r2SCAN predicts that YPd2BeSi in No. 107 has a unit cell volume (Z = 2) of 160.5 Å³.